DFT results

LaZn3Ga4 in P4/mmm, #123 / r2SCAN / unscreened Drude plasma energy: 4.97 eV / lowest bare plasma energy over all polarisations: 3.42 eV / ħω of the lowest plasmon: 13.34 eV / plasmonic figure of merit −ε′/ε″ at 633 nm: 0.09 / absorptance averaged over the solar spectrum in the opaque limit: 33 % / visible transmittance T_vis at a film thickness of 10 nm: 15 %
Y3FeAg in P21/m / r2SCAN / highest spin moment in any atom-centred sphere: 2.54 μ_B
RbNaCdS2 in I-4m2, #119 / EV93 / average electronic part of the relative permittivity: 4.017 / directionally averaged long-wavelength refractive index: 2.004
barium hexafluoronickelate(IV) (BaNiF6) in R-3m, #166, (11-20) slab, terminated by 2 F, with BaNiF2 beneath, from the bulk band edges / r2SCAN+U / VBM depth below vacuum: 9.43 eV